First-principles data

With SCAN+rVV10, we obtain for rutile-type tungsten dioxide a unit cell volume (6 atoms) of 65.75 Å³.